Task: estimate the rev-vdW-DF2 result for AsOCl3 [#36].
Answer: magnetic moment per formula unit 0.00 μB

Q: What does r2SCANh give for Zn8Al15VO32 [#166] (remark: the magnetic order is undecided)?
A: The magnetic moment per formula unit is 2.00 μB.